compound, symmetry, system, method, change of the net moment by a vacancy [μB]
KBa4Sr3Bi3Te3, P2_1/m, neutral Te vacancy (V_Te), r²SCAN+rVV10, 0.00
ordered ZnSe0.25S0.75, R3m, neutral Se vacancy (V_Se), HSE, 0.00
Li3UO4, I4/mmm, neutral O vacancy (V_O), r²SCAN+U, 2